First-principles data

- InNi₂Mg₂ [C2/c, no. 15]: r2SCAN average QTAIM charge of Mg 1.55 e, average QTAIM charge of Ni -1.28 e, average QTAIM charge of In -0.54 e